Calculated properties

| Formula | Symmetry | Functional | Mean electron effective mass [electron masses] |
|---|---|---|---|
| tetragonal PbIn2F4 | #139 | r²SCAN+rVV10 | 0.30 |
| hexagonal ordered Rb2.5K0.5Bi | #187 | r²SCAN+rVV10 | 0.12 |
| orthorhombic AuInTe2 | #49 | r²SCAN+rVV10 | 0.24 |
| triclinic C6H8N2O2 | #2 | r²SCAN+rVV10 | 5.40 |
| Cs3IF2 | Immm | r²SCAN+rVV10 | 0.42 |
| rhombohedral Li3AuCl4 | #160 | r²SCAN+SOC | 0.72 |
| hexagonal BaCdOSe | #186 | r²SCAN+D4 | 0.22 |
| K2PtS15 | Cc | r²SCAN+rVV10 | 2.90 |